First-principles data

optB86b-vdW predicts that GaOF (No. 62) has a mean atomic volume of 11.6 A^3/atom.